{"compound": "O7 Rb2 W2", "space_group": "P2₁/c, monoclinic", "method": "r2SCAN", "formation energy [eV per atom]": -2.4}
{"compound": "Hf1 Ta1 Te6 Zr1", "space_group": "R3, rhombohedral", "method": "HSE12s", "electronic density of states near the Fermi level (within about 0.2 eV) [states/eV per atom]": 0.394}
{"compound": "Ca2 Mg1 Pt4 Sb3", "space_group": "P-4m2, tetragonal", "method": "r2SCAN", "worst-axis resistivity scaling figure of merit ρ_0 × λ [×10⁻¹⁶ Ω m²]": 17.2}
{"compound": "In8 N7 Sr19", "space_group": "Fm-3m, cubic", "method": "r²SCAN+rVV10", "V/N [Å^3/atom]": 28}
{"compound": "Ag1 Pd5 Si1", "space_group": "P4/mmm, tetragonal", "method": "r2SCAN", "optical reflectivity R at 450 nm [%]": 53, "optical reflectivity R at 550 nm [%]": 56, "optical reflectivity R at 633 nm [%]": 59, "optical reflectivity R at 650 nm [%]": 59}
{"compound": "Ti₁₃.₈Ta₇.₆Zr₆.₃Al₅.₃O₆₇.₁ glass", "method": "r2SCAN", "remark": "a learned potential made the glass", "static relative permittivity": 20.446}
{"compound": "Co2 Ni3 Pt3", "space_group": "Pm, monoclinic", "method": "r²SCAN+rVV10", "remark": "doubtful: it includes the strain energy of another functional's geometry", "formation energy [eV per atom]": -0.1}
{"compound": "F6 Ge1 K2 Mn1", "space_group": "R-3, rhombohedral", "method": "r²SCAN+U shifted to the HSE06 gap", "zero-frequency electronic refractive index": 1.60, "ε_inf": 2.56, "589 nm refractive index": 1.63, "static electronic birefringence": 0.004, "Δn(589 nm)": 0.003, "reciprocal dispersive power": 31}
{"compound": "pyrite-type MgTe₂", "space_group": "Pa-3, cubic", "system": "V_Mg, in the growth that favours it most", "method": "r²SCAN+rVV10 with HSE06 band edges", "remark": "further charges may be stable", "formation energy in the +2 charge state with the Fermi level at the valence band maximum [eV]": 2.43, "formation energy in the 0 charge state with the Fermi level at the valence band maximum [eV]": 1.89, "formation energy in the -1 charge state with the Fermi level at the valence band maximum [eV]": 2.15, "formation energy in the -2 charge state with the Fermi level at the valence band maximum [eV]": 2.62}
{"compound": "C29H29NO8S2", "space_group": "P1", "method": "r²SCAN+rVV10", "distance to the convex hull [meV/atom]": 226, "E_coh per atom [eV per atom]": 4.93, "ρ [g cm⁻³]": 1.44}
{"compound": "As1 Bi1 Ir1", "space_group": "P2₁/c, monoclinic", "method": "GW (G0W0@HSE06)", "quasiparticle renormalization factor Z at the VBM": 0.80, "quasiparticle weight at the conduction band minimum": 0.78}
{"compound": "Ge1 Li1 Lu1 Pd1", "space_group": "F-43m, cubic", "method": "r2SCAN", "unit-cell edge length a [Å]": 6.399}
{"compound": "Ag1 As2 Nd1", "space_group": "Pnma, orthorhombic", "method": "r2SCAN", "worst-axis resistivity scaling figure of merit ρ_0 × λ [×10⁻¹⁶ Ω m²]": 579}
{"compound": "F11 La1 Pb2", "space_group": "Ibam, orthorhombic", "method": "r2SCAN", "theoretical smallest same-k valence-to-conduction gap with SOC [eV]": 2.88}
{"compound": "Hf1 Sc1 Si1", "space_group": "I4/mmm, tetragonal", "method": "r2SCAN", "magnetic moment [Bohr magnetons per atom]": 0.1}
{"compound": "non-crystalline Al₉Y", "method": "r2SCAN", "remark": "a learned potential made the glass; some cells are partly ordered; this method failed its lab check", "total thermal conductivity λ at T = 600 K [W/m-K]": 26.2}
{"compound": "Al2 Ba1 Te4", "space_group": "P4/nbm, tetragonal", "system": "Teᵢ", "method": "r²SCAN+rVV10 with HSE06 band edges", "zero-phonon energy for hole capture at a centre of charge +1 [eV]": 1.22, "lattice reorganization energy λ (h⁺ capture, initial q = +1) [eV]": 0.48, "mean phonon energy ħω for hole capture at q = +1 [meV]": 17, "lower bound on the Huang–Rhys factor S for hole capture in charge state +1": 28.1, "classical energy barrier for hole capture by multiphonon emission at charge +1 [eV]": 0.28, "luminescence peak if a centre of charge +1 captures a hole radiatively [eV]": 0.74}
{"compound": "K2NiF4-type Ca2SiO4", "space_group": "I4/mmm", "system": "+2% biaxial strain in the (100) plane", "method": "r2SCAN", "ε_s": 17}
{"compound": "Cu4 O12 P3", "space_group": "C2/c, monoclinic", "method": "r2SCAN", "theoretical band gap in the semiconducting spin channel [eV]": 1.77}
{"compound": "Al2 As3 B2 P1", "space_group": "Cm, monoclinic", "method": "PBEsol", "speed of sound (longitudinal, polycrystalline) [km s⁻¹]": 6.721, "v_t (polycrystal) [km s⁻¹]": 3.921, "θ_D from the mean sound velocity [K]": 500.6}
{"compound": "Cu1 N2 Zr4", "space_group": "Cmcm, orthorhombic", "method": "r2SCAN", "interband ε_2 at 0.5 eV": 44, "interband ε_2 at 0.75 eV": 37, "interband ε_2 at 1 eV": 30, "interband ε_2 at 1.25 eV": 27, "interband ε_2 at 1.5 eV": 22, "interband ε_2 at 2 eV": 18}
{"compound": "HfTi4Mn", "space_group": "C2/m", "method": "r2SCAN", "occupation n_5d per Hf atom": 3.2, "band center ε_5d − E_F of occupied Hf states [eV]": -1.74, "occupation n_3d per Ti atom": 2.9, "band center ε_3d − E_F of occupied Ti states [eV]": -1.44, "occupation n_3d per Mn atom": 6.1, "band center ε_3d − E_F of occupied Mn states [eV]": -1.38}
{"compound": "Pd3 Pt3 Ti2", "space_group": "P6₃/mmc, hexagonal", "method": "r2SCAN", "formation energy [eV per atom]": -0.8}
{"compound": "Hf₂₂.₁Zr₆.₅Y₃.₇Ti₁.₇O₆₆ glass", "method": "r²SCAN+rVV10", "remark": "a learned potential made the glass; this method failed its lab check; its conductivities tend to be low", "Allen-Feldman thermal conductivity at 300 K [W/m-K]": 0.865, "α(300 K) [mm²/s]": 0.340}